Simulation summary

trigonal gallium aluminum arsenide GaAlAs<sub>2</sub> [#156] | GFN1-xTB (tight binding) | unit-cell volume: 273.6 Å³ | number of formula units Z: 3
tetragonal BaZrTi<sub>5</sub>O<sub>3</sub>N<sub>5</sub> [#139] | DFT (r2SCAN) | cell volume (60 atoms): 695.4 Å³
tetragonal samarium nickel silicide SmNiSi [#109] | SevenNet-0 (machine-learned potential) | volume of the conventional unit cell: 226.7 Å³ | number of formula units Z: 4
monoclinic C<sub>4</sub>H<sub>8</sub>N<sub>2</sub>Se<sub>4</sub> [#12] | vdW-DF | unit-cell volume (36 atoms): 615.4 Å³
SrTiO3 [R3c] | DFT (r2SCAN) | unit cell volume (hexagonal axes): 360.3 Å³ | number of formula units Z: 6
TaVO5 [Pmc21] | PET-OMat-S (machine-learned potential) | unit cell volume: 229.5 Å³ | number of atoms in the cell: 14
orthorhombic AgPbBiFe<sub>2</sub>S<sub>6</sub> [#44] | DFT (r2SCAN) | unit cell volume: 499.6 Å³ | number of formula units Z: 2
tetragonal tristrontium silicate (Sr<sub>3</sub>SiO<sub>5</sub>) [#140] | SevenNet-0+D3(BJ) (machine-learned potential) | unit cell volume (Z = 4): 511.8 Å³ | volume per atom: 14.22 Å³
orthorhombic PbMnO(BO<sub>3</sub>) [#62] | r²SCAN+U+rVV10 | cell volume V (28 atoms): 340.2 Å³ | volume per atom: 12.15 Å³
tetragonal potassium cadmium antimonide KCdSb [#129] | DFT (PBEsol) | volume of the conventional unit cell (6 atoms): 187.0 Å³
triclinic barium thulium cobalt oxide BaTmCo<sub>4</sub>O<sub>7</sub> [#1] | r²SCAN+U+rVV10 | volume of the unit cell: 344.8 Å³ | number of formula units Z: 2
rhombohedral titanium aluminum nitride Ti<sub>2</sub>AlN [#166] | BLYP | conventional cell volume (hexagonal axes, Z = 3): 165.7 Å³
zinc-blende indium antimonide | SCAN | conventional cell volume (8 atoms): 278.1 Å³
trigonal ScBP<sub>2</sub> [#164] | DFT (PBEsol) | volume of the unit cell (8 atoms): 117.6 Å³
trigonal NaAgBaCrV<sub>2</sub>O<sub>8</sub> [#156] | PET-OMat-S (machine-learned potential) | unit cell volume (14 atoms): 203.7 Å³ | volume per atom: 14.55 Å³
PdCu2 [C2/m] | r²SCAN+D3(BJ) | volume of the conventional unit cell: 149.1 Å³ | number of atoms in the cell: 12
SrTl [Pm-3m] | MACE-MPA-0 (machine-learned potential) | unit cell volume (Z = 1): 69.89 Å³
NiAsP [Cc] | DFT (r2SCAN) | volume of the conventional unit cell: 194.3 Å³ | number of formula units Z: 4
tetragonal CrCoIrPdPtZn<sub>3</sub> [#129] | DFT (r2SCAN) | unit-cell volume (16 atoms): 215.7 Å³
cubic Os-Al compound OsAl [#221] | DFT (PBE) | unit cell volume: 27.50 Å³ | number of formula units Z: 1
monoclinic titanium technetium oxide TiTcO<sub>4</sub> [#14] | r²SCAN+U | conventional cell volume: 129.2 Å³ | number of atoms in the cell: 12
monoclinic TiSiN<sub>2</sub>O [#9] | DFT (PBEsol) | cell volume (Z = 4): 282.3 Å³
NaPb [P4/mmm] | DFT (PBEsol) | cell volume (Z = 1): 55.01 Å³ | volume per atom: 27.50 Å³
cubic zirconium titanium nickel germanide Zr<sub>3</sub>TiNi<sub>4</sub>Ge<sub>4</sub> [#215] | MACE-MPA-0+D3(BJ) (machine-learned potential) | volume of the conventional unit cell (12 atoms): 192.8 Å³